When 1T-HfSe2 is calculated with LDA, the unit cell volume (3 atoms) is 69.41 Å³.
When Zr2MoN3 (zirconium molybdenum nitride) (P-3m1) is calculated with PET-OMat-S (machine-learned potential), the cell volume is 68.55 Å³ and the number of atoms in the cell is 6.
We ran GFN1-xTB (tight binding) on AlGa3P4 (P-43m) and found that its unit cell volume is 177.7 Å³ and its number of atoms in the cell is 8.
We ran PBEsol on B1 HfC and found that its cell volume V (8 atoms) is 97.93 Å³.
We ran r²SCAN on intermetallic Ga6Sn (P4/nbm) and found that its cell volume V is 275.4 Å³ and its number of atoms in the cell is 14.
We ran PBEsol on intermetallic NbPd7 (I4/mmm) and found that its unit cell volume (Z = 2) is 236.5 Å³.
When ZnAsP (I212121) is calculated with PET-OMAD-S (machine-learned potential), the conventional cell volume (12 atoms) is 231.5 Å³.
We ran PBEsol on Li2SiSeO6 (R3) and found that its conventional cell volume (hexagonal axes, Z = 3) is 273.7 Å³.
We ran r²SCAN on intermetallic LaNiGa2 (Cmcm) and found that its cell volume (16 atoms) is 316.0 Å³.
When SrBaO4 (strontium barium oxide) (C2/m) is calculated with PBEsol, the unit cell volume (12 atoms) is 177.8 Å³ and the volume per atom is 14.82 Å³.
We ran PET-OMat-S (machine-learned potential) on Ba4Sn3TeS12 (Pm) and found that its unit cell volume is 545.0 Å³ and its number of formula units Z is 1.
When CoNiB (cobalt nickel boride) (Ima2) is calculated with BLYP (remark: doubtful), the unit cell volume (Z = 4) is 109.5 Å³ and the volume per atom is 9.129 Å³.